Simulation summary

- lanthanum orthoantimonate (space group Pbcn, orthorhombic): HSE06 calculated least direct gap 5.01 eV, calculated band gap with spin-orbit coupling 4.99 eV, density 5.98 g/cm³, energy above competing phases -57 meV/atom
- AgBSe2 (space group C2/m, monoclinic): r2SCAN+rVV10 calculated least direct gap 1.34 eV